Compound & Symmetry & Case & Theory & Remark & Result \\
\hline
monoclinic FeSbO$_{3}$ & Cm & - & r²SCAN+U & - & calculated band gap 2.42 eV \\
AuSn2 & Pbca & - & r²SCAN & metallic, and in good metals electrons carry most of the heat & bulk over shear modulus 2.70; longitudinal sound speed 3.19 km/s; transverse sound speed 1.59 km/s; mean sound speed 1.78 km/s; Debye temperature 182 K; minimum lattice thermal conductivity 0.42 W/(m K) \\
alpha-MoO$_{3}$ & - & F on the O site (F$_{\mathrm{O}}$), multiplicity 4, Wyckoff letter c, fractional position 0.09, 0.25, 0.52 & DD-RSH-CAM & further charges may be stable & transition level above valence band (+1/0) 2.88 eV; transition level below conduction band (+1/0) 1.79 eV; transition level above valence band (0/-1) 4.00 eV; transition level below conduction band (0/-1) 0.67 eV \\
cubic LaPdPt$_{4}$ & F$\bar{4}$3m & - & r²SCAN & - & nearest neighbours (Pt–Pt) 2.67 Å; nearest neighbours (La–Pt) 3.15 Å; nearest neighbours (Pd–Pt) 3.15 Å \\
monoclinic Hg$_{3}$TeS$_{2}$ & Cc & - & r²SCAN+rVV10 & - & bulk modulus 54 GPa \\
trigonal RbKHg$_{2}$BiSb & P3m1 & - & r²SCAN+rVV10 & - & nearest neighbours (Hg–Sb) 2.83 Å; nearest neighbours (Hg–Bi) 2.85 Å; nearest neighbours (K–Hg) 3.62 Å; nearest neighbours (Rb–Bi) 3.84 Å \\
Sc3InSn2 & C2/c & - & r²SCAN & - & permittivity at 633 nm (ε1) 2.8; permittivity at 633 nm (ε2) 23 \\
thiospinel CuZr$_{2}$S$_{4}$ & - & - & r²SCAN & - & unscreened plasma energy of free electrons 3.20 eV; lowest plasmon 19.60 eV; sunlight absorbed by an opaque piece 65 %; daylight through a 10 nm film 39 %; mean interband ε2 from 800 to 2500 nm 1.8 \\